formula; space group; functional; shear modulus μ [GPa]; E [GPa]; Poisson coefficient; density [g/cm³]; inverse volume compressibility [GPa]; universal anisotropy index (5G_V/GR + KV/KR − 6)
BInPtRh₂; No. 123; r²SCAN; 75.5; 202; 0.34; 12.3; 211; 0.86